Calculated properties

1. SnCdAg2Te3S in Cm, Mössbauer signal from 119Sn nuclei: r²SCAN+rVV10 chemical isomer shift of tin relative to SnO2 or CaSnO3 1.84 mm/s, Mössbauer quadrupole splitting of tin 0.17 mm/s, V_zz at the Sn nucleus -1.79 ×10²¹ V/m², asymmetry parameter η of the Sn EFG tensor 0.91
2. SnNiFeTi in F-43m, Mössbauer signal from 119Sn nuclei: r2SCAN meta-GGA chemical isomer shift of tin relative to SnO2 or CaSnO3 1.21 mm/s, Mössbauer quadrupole splitting of tin -0.03 mm/s, V_zz at the Sn nucleus 0.40 ×10²¹ V/m², asymmetry parameter η of the Sn EFG tensor 0.00
3. SnFe4P12 in Im-3, Mössbauer signal from 119Sn nuclei: r2SCAN meta-GGA chemical isomer shift of tin relative to SnO2 or CaSnO3 3.48 mm/s, Mössbauer quadrupole splitting of tin 0.00 mm/s
4. PdSnSe in Pca21, 119Sn Mössbauer spectrum: r2SCAN meta-GGA chemical isomer shift of tin relative to SnO2 or CaSnO3 2.17 mm/s, Mössbauer quadrupole splitting of tin -1.10 mm/s, V_zz at the Sn nucleus 13.2 ×10²¹ V/m², asymmetry parameter η of the Sn EFG tensor 0.27